Calculated properties

We ran r2SCANh on tetragonal Li4TiSe4 (#121) and found that its volume of the unit cell (18 atoms) is 422.5 Å³. When dolomite-type CdMgC2O6 (R-3) is calculated with r2SCAN+D4, the volume of the unit cell (hexagonal axes, 30 atoms) is 306.0 Å³. When orthorhombic Ba2Cd2In (#71) is calculated with r²SCAN, the volume of the unit cell is 347.9 Å³ and the number of formula units Z is 2. We ran PET-OMAD-S (machine-learned potential) on diamond-cubic Ge (Fd-3m) and found that its volume of the unit cell (8 atoms) is 182.4 Å³ and its volume per atom is 22.80 Å³. We ran HSE on monoclinic RbK2NaBr4 (#10) and found that its volume of the unit cell is 288.1 Å³, its number of atoms in the cell is 8 and its volume per atom is 36.02 Å³. We ran r²SCAN on KAlH2 (Cmcm) and found that its volume of the unit cell is 308.0 Å³, its number of atoms in the cell is 16 and its volume per atom is 19.25 Å³. When TaRh (Pmma) is calculated with HSE, the volume of the unit cell (Z = 6) is 186.4 Å³. We ran PET-OMat-S (machine-learned potential) on tetragonal LaPd4Ge2 (#136) and found that its volume of the unit cell (14 atoms) is 253.5 Å³.